Calculated properties

Compound & Space group & Functional & Remark & Result \\
\hline
LaBO₃ & Ama2 & r²SCAN & - & electron effective mass m* 1.30 m_e \\
VB2 on Si(111) & - & r2SCAN with HSE06 band edges & this method failed its lab check & Φ_Bn 0.76 eV; Φ_Bp 0.36 eV \\